DFT results

| compound | symmetry | functional | result |
|---|---|---|---|
| Fe₃W | Cmcm, no. 63 | EAM (force field) | cell volume V (16 atoms) 199.5 Å³ |
| Au₂Ca | P6/mmm, no. 191 | PET-OMat-S (machine-learned potential) | unit cell volume 69.63 Å³; number of atoms in the cell 3; volume per atom 23.21 Å³ |